With MACE-MPA-0 (a learned potential that was trained on PBE), at its own relaxed structure and not DFT's, we obtain for GdIn3 intermetallic (Pm-3m, No. 221) a volume of the unit cell of 101.5 Å³, a number of atoms in the cell of 4 and a volume per atom of 25.38 Å³.
Calculations on rubidium niobium tungsten oxide (RbNbWO6) (P41, No. 76) with DFT (r2SCAN) yield a cell volume V (Z = 4) of 565.9 Å³.